Formula & Space group & Functional & Remark & Result \\
\hline
ScSbS$_3$ & #160 & vdW-DF-cx & - & unit cell volume (hexagonal axes) 333.2 Å³; number of formula units Z 3; volume per atom 22.21 Å³ \\
TlAg$_2$Te$_2$ & #139 & DFT-r2SCAN & - & unit cell volume 282.9 Å³; number of formula units Z 2 \\
Al & - & DFT-PBE & - & unit cell volume (4 atoms) 66.23 Å³; volume per atom 16.56 Å³ \\
CoAl$_6$Si$_2$ & #189 & DFT-r2SCAN & - & unit cell volume (9 atoms) 136.0 Å³ \\
LaBiAl$_2$O$_6$ & #44 & DFT-HSE06 & - & unit cell volume (Z = 2) 218.6 Å³; volume per atom 10.93 Å³ \\
Ta$_3$Ag & #123 & BEEF-vdW & - & unit cell volume (Z = 1) 73.29 Å³ \\
Sr$_3$CaPd$_4$Ag$_4$ & #25 & DFT-r2SCAN & - & unit cell volume 256.3 Å³; number of atoms in the cell 12 \\
Pd$_6$AuAg & #123 & DFT-r2SCAN & - & unit cell volume 123.8 Å³; number of atoms in the cell 8; volume per atom 15.48 Å³ \\
B1 MnO & - & LAK & not the ground state & unit cell volume 90.22 Å³; number of atoms in the cell 8 \\
Ca$_3$SiH$_2$ & #63 & DFT-r2SCAN & - & unit cell volume 486.2 Å³; number of atoms in the cell 24 \\
HfZrTi$_2$S$_8$ & #10 & r2SCAN+D3(BJ) & - & unit cell volume 249.2 Å³; number of formula units Z 1 \\
tetragonal Ag$_{4}$EuSn$_{4}$Sr & No. 99 & DFT-PBEsol & - & unit cell volume 242.6 Å³; number of formula units Z 1 \\
AuPt$_2$ & #164 & LAK & - & unit cell volume (3 atoms) 51.03 Å³; volume per atom 17.01 Å³ \\
InGaAlBAs4 & I-4 & HISS & - & unit cell volume (16 atoms) 337.2 Å³ \\
ZrTaRu$_2$ & #225 & HISS & - & unit cell volume 258.5 Å³; number of formula units Z 4 \\
c-HfO$_2$ & - & DFT-PBE & - & unit cell volume (12 atoms) 132.3 Å³ \\
V$_2$MoRu & #225 & SG4 & - & unit cell volume 216.8 Å³; number of atoms in the cell 16 \\
BiSbSe$_3$ & #5 & WC & - & unit cell volume (Z = 4) 534.5 Å³; volume per atom 26.73 Å³ \\
NaMoReO$_6$ & #129 & DFT-PBE & - & unit cell volume (18 atoms) 225.9 Å³; volume per atom 12.55 Å³ \\
Cu(HSO$_4$)$_2$ & #14 & r2SCAN+U & - & unit cell volume (26 atoms) 289.9 Å³; volume per atom 11.15 Å³ \\
Ag$_3$BiO$_6$ & #65 & DFT-PBEsol & - & unit cell volume 266.1 Å³; number of atoms in the cell 20 \\
SrCo$_3$Ga$_2$ & #191 & SevenNet-0 (machine-learned potential) & - & unit cell volume (6 atoms) 95.94 Å³; volume per atom 15.99 Å³ \\
Zn$_2$TeCl$_2$ & #12 & HSE06+D3(BJ) & - & unit cell volume (10 atoms) 232.7 Å³; volume per atom 23.27 Å³ \\
Yb & #229 & DFT-r2SCAN & - & unit cell volume 67.48 Å³; number of atoms in the cell 2 \\
sc As & - & MACE-MPA-0 (machine-learned potential) & - & unit cell volume (1 atom) 20.23 Å³; volume per atom 20.23 Å³ \\
BaMn$_2$P$_2$ & #139 & r2SCAN+rVV10 & - & unit cell volume 209.4 Å³; number of formula units Z 2; volume per atom 20.94 Å³ \\
Cu$_4$PtO$_5$ & #10 & r2SCAN+U & - & unit cell volume (Z = 2) 225.2 Å³ \\
BaCaZn$_2$Ge$_2$ & #164 & DFT-HSE06 & - & unit cell volume (6 atoms) 148.3 Å³; volume per atom 24.72 Å³ \\
Ir$_8$SiGe$_3$ & #6 & DFT-PBEsol & - & unit cell volume 167.0 Å³; number of formula units Z 1; volume per atom 13.92 Å³ \\
Y$_2$CuGa & #225 & DFT (LDA) & - & unit cell volume 327.9 Å³; number of atoms in the cell 16 \\
Au$_2$SnBi & #187 & DFT-PBEsol & - & unit cell volume (4 atoms) 95.70 Å³ \\
K11Nb11V6O48 & P-3m1 & r2SCAN+rVV10 & - & unit cell volume (76 atoms) 1082 Å³ \\